When orthorhombic MgHfTe3 in Fddd, orthorhombic is calculated with r2SCAN+rVV10, the computed band gap is 0.13 eV.